Simulation summary

* CoF2 (P42/mnm), for T = 300 K: r²SCAN+U median heat-carrier MFP 16 nm, median group speed of heat-conducting phonon modes 2.9 km/s, median lifetime of heat-carrying phonons 4.9 ps
* AgZr3 (Pm-3n): r2SCAN meta-GGA average atomic basin volume of zirconium from Bader analysis 19.4 Å³, average atomic basin volume of silver from Bader analysis 27.1 Å³